WSe2 in P-6m2, carriers: electrons; PBEsol, with the gap widened to HSE06's; high-frequency dielectric constant with the band gap corrected to the HSE06 value: 12.2; total (electronic + ionic) dielectric constant with the gap shifted to that of HSE06: 12.5
Rb₂O₂ (rubidium peroxide) in Immm, No. 71; PBEsol, with the gap widened to HSE06's; high-frequency dielectric constant with the band gap corrected to the HSE06 value: 2.5; total (electronic + ionic) dielectric constant with the gap shifted to that of HSE06: 5.9
AlZnSbTe in R3m, No. 160; PBEsol, with the gap widened to HSE06's; high-frequency dielectric constant with the band gap corrected to the HSE06 value: 8.7; total (electronic + ionic) dielectric constant with the gap shifted to that of HSE06: 10.7